Calculations on tetragonal VRuTaO6 in P4_2nm, no. 102 with PBEsol yield a total magnetic moment of 0.05 μB per formula unit.
With r²SCAN+U, we obtain for orthorhombic AlVO4 in Cmcm, no. 63 a total magnetic moment of 0.00 μB per formula unit.
Calculations on orthorhombic La2NCl3 in Ibam, no. 72 with HSE06 yield a total magnetic moment of 0.00 μB per formula unit.
Calculations on tetragonal LaNiRhSbAs in P4/nmm, no. 129 with r2SCAN yield a total magnetic moment of 0.23 μB per formula unit.
Calculations on 4H-InAs in P6_3mc, no. 186 with r²SCAN+rVV10 yield a total magnetic moment of 0.00 μB per formula unit.
With r²SCAN+U, we obtain for rhombohedral Sr4NiO5 in R-3m, no. 166 a total magnetic moment of 2.0 μB per formula unit.
Calculations on cubic TiMo in Fd-3m, no. 227 with r2SCAN yield a total magnetic moment of 1.0 μB per formula unit.
Calculations on NbMoO5 in Amm2 with RPBE (remark: another spin order may be lower) yield a total magnetic moment of 0.67 μB per formula unit.
With r2SCAN, we obtain for cubic Hf2TcRh in Fm-3m, no. 225 a total magnetic moment of 0.00 μB per formula unit.
With vdW-DF3-opt2, we obtain for TlBiO3 in R-3 a total magnetic moment of 0.00 μB per formula unit.
Calculations on monoclinic VSnSe4 in P2/m, no. 10 with PBEsol (remark: another spin order may be lower) yield a total magnetic moment of 0.83 μB per formula unit.
Calculations on monoclinic CsInS2 in C2/c, no. 15 with r²SCAN+rVV10 yield a total magnetic moment of 0.00 μB per formula unit.